Simulation summary

| crystal | symmetry | method | remark | result |
|---|---|---|---|---|
| tetragonal SrAgTeI | P4/nmm, tetragonal | PET-OMat-S (machine-learned potential) | - | cell volume V 261.2 Å³; number of atoms in the cell 8; volume per atom 32.65 Å³ |
| cubic MnFe$_{2}$Ge | Fm$\bar{3}$m, cubic | r2SCAN | doubtful | cell volume V 190.8 Å³; number of formula units Z 4; volume per atom 11.92 Å³ |
| rhombohedral FeCoPt$_{5}$ | R3m, rhombohedral | PET-OMat-S (machine-learned potential) | - | volume of the unit cell (hexagonal axes) 307.3 Å³; number of formula units Z 3 |
| hexagonal NaAuTe | P6$_{3}$/mmc, hexagonal | PET-OMat-S (machine-learned potential) | - | unit-cell volume (6 atoms) 167.4 Å³ |
| Li4TiS4 | P63mc | r2SCAN+D4 | - | cell volume V 330.7 Å³; number of atoms in the cell 18 |
| tetragonal RbAgC$_{2}$ | P4/mmm, tetragonal | optB88-vdW | - | cell volume V 106.6 Å³; number of atoms in the cell 4 |
| orthorhombic GaTaO$_{4}$ | Imm2, orthorhombic | SevenNet-0 (machine-learned potential) | - | unit cell volume (48 atoms) 541.7 Å³ |
| tetragonal Rh$_{3}$Zn$_{2}$In | P4/mmm, tetragonal | LDA | - | unit-cell volume (6 atoms) 83.02 Å³ |
| CoIr3 | I4/mmm | PBEsol | - | unit-cell volume (8 atoms) 105.4 Å³ |
| orthorhombic RhPd$_{3}$Zn$_{4}$ | Pmmm, orthorhombic | r2SCAN | - | cell volume 109.8 Å³; number of atoms in the cell 8; volume per atom 13.72 Å³ |
| monoclinic Sc$_{2}$YAlN$_{4}$ | Cm, monoclinic | PBEsol | - | unit cell volume (16 atoms) 182.0 Å³ |
| hexagonal Sc$_{3}$PtZn$_{3}$Si$_{2}$ | P$\bar{6}$2m, hexagonal | r2SCAN | - | conventional cell volume (Z = 1) 151.3 Å³ |
| Ba4As2S | Fd-3m | r2SCAN | - | cell volume V (Z = 8) 2478 Å³ |
| cubic TiRhAs | F$\bar{4}$3m, cubic | PET-OMat-S (machine-learned potential) | - | volume of the unit cell (Z = 4) 204.9 Å³ |
| Sc2MgS4 | Fd-3m | LDA | - | unit cell volume 1155 Å³; number of atoms in the cell 56 |
| monoclinic CsBeCl$_{3}$ | C2/m, monoclinic | PBEsol | - | unit cell volume 553.4 Å³; number of formula units Z 4 |
| trigonal In$_{3}$Ga$_{3}$As$_{4}$P$_{2}$ | P3m1, trigonal | r2SCAN | - | unit cell volume 296.4 Å³; number of formula units Z 1; volume per atom 24.70 Å³ |
| trigonal ZrSnS$_{3}$Te | P3m1, trigonal | LDA | - | volume of the conventional unit cell (6 atoms) 140.6 Å³ |
| Na3As-type Na$_{3}$Sb | - | r2SCAN | - | volume of the conventional unit cell 232.1 Å³; number of formula units Z 2; volume per atom 29.01 Å³ |
| tetragonal NaInGeO$_{4}$ | I$\bar{4}$, tetragonal | PBEsol | - | cell volume V 226.4 Å³; number of atoms in the cell 14 |
| MgAl2S4 | R-3m | PBE+D3(BJ) | - | unit cell volume (hexagonal axes, Z = 3) 423.7 Å³ |
| cubic perovskite CsEuF$_{3}$ | - | r2SCAN | - | unit cell volume 109.1 Å³; number of formula units Z 1 |
| hexagonal Nb$_{4}$InC$_{2}$Bi | P$\bar{6}$m2, hexagonal | r2SCAN | - | unit-cell volume 130.5 Å³; number of formula units Z 1 |
| Be2TeSe | I-42d | r2SCAN | - | conventional cell volume 316.6 Å³; number of atoms in the cell 16 |